Calculated properties

We ran r²SCAN on orthorhombic Ba3Mg4Ge4 in Immm and found that its 44 component of the elastic stiffness tensor in Voigt notation is 32.8 GPa, its 55 component of the elastic stiffness tensor in Voigt notation is 35.7 GPa and its 66 component of the elastic stiffness tensor in Voigt notation is 32.0 GPa.

We ran DFT-LDA on a (010) slab of monoclinic ordered Mg0.5Cd0.5S0.5Se0.5 in Pm (14.6 Å film) (remark: doubtful: it includes the strain energy of another functional's geometry) and found that its surface energy is 0.55 J m⁻².

We ran r²SCAN on triclinic Ta5Nb4Sn2 in P-1 and found that its mean Ta Bader volume is 18.4 Å3, its mean Nb Bader volume is 17.5 Å3 and its mean Sn Bader volume is 22.2 Å3.

We ran r²SCAN+rVV10 on rhombohedral C9H27Si3Sn in R32 and found that its electron DOS mass mde is 1.1 m_e, its 300 K effective density of conduction-band states NC is 2.8e+19 cm⁻³, its CB1–CB2 separation is 0.35 eV, its hole effective mass mp* is 4.0 m_e, its valence-band density-of-states effective mass is 5.6 m_e and its NV (300 K) is 3.3e+20 cm⁻³.